Simulation summary

compound	symmetry	case	functional	remark	result
Co3Si	P63/mmc	Pd substituting for Si, 1 in 6	r²SCAN	doubtful: the cells may be in different spin or electronic states, so their differences needn't come from the stated change	lattice constant a 4.959 Å; lattice constant c 4.077 Å; mean distance from the doped site to its 12 nearest neighbours 2.516 Å; change in volume per atom 7.189 %
RbSnP2S7	C2, monoclinic	Sn-119 Mossbauer data	r²SCAN+rVV10	-	isomer shift against CaSnO3 or SnO2 (Sn) 2.72 mm/s; quadrupole splitting (Sn) 0.27 mm/s; field gradient Vzz (Sn) -3.19 ×10²¹ V/m²; field gradient's asymmetry (Sn) 0.44
stannite Cu2HgSiTe4	I-42m	(110) surface, ending in HgSiTe2 over Te, from the bulk band edges	HSE	-	surface electron affinity 4.33 eV
Rb3Mg2SnF9	P-3m1, trigonal	-	r²SCAN	-	formation energy -3.20 eV/atom
I41/amd Sn(110) on P-3m1 Ni2In3(10-10)	-	-	r²SCAN+rVV10	-	work of separation 2.07 J/m²; shortest distance across 2.59 Å; contact potential 0.289 eV
Sr4Mg3	I4/mmm, tetragonal	-	HSE	-	theoretical band gap 0.00 eV
Hf3Bi	Pm-3n, cubic	-	PET-OMAD-S (machine-learned potential)	-	lowest optical phonon at the zone centre (negative if imaginary) 56.90 cm⁻¹
bixbyite diindium trioxide	-	nearest-neighbor F_{i}–Mo_{In} pair	HSE	F_i can rearrange into a lower defect	binding energy (positive if they attract) (Fermi level at the conduction band's bottom) 0.71 eV; binding energy (positive if they attract) (between neutral defects) 2.33 eV